Computed values

Hf4SnGeSi2O16 (space group P-4m2), -0.75% biaxial strain in the (001) plane / PET-OMat-S+D3(BJ) (machine-learned potential) / energy relative to the unstrained cell 1.454 meV/atom / mean in-plane stress, positive in tension -2.742 GPa
L12 PtCu3, +2.4% uniaxial strain along [001] / MEAM (force field) / energy relative to the unstrained cell 1.821 meV/atom / uniaxial stress, positive in tension 1.976 GPa
monoclinic GeSi2O6 (space group C2), +2.4% biaxial strain in the (001) plane, other dimensions held / rigid-ion Morse (force field) / energy relative to the unstrained cell 3.552 meV/atom / mean in-plane stress, positive in tension 1.627 GPa
tellurium monoiodide, 2D slab, -0.75% biaxial strain in its plane / PET-MAD-S 1.6 (machine-learned potential) / energy relative to the unstrained cell 0.341 meV/atom / mean in-plane stress, positive in tension -0.142 N/m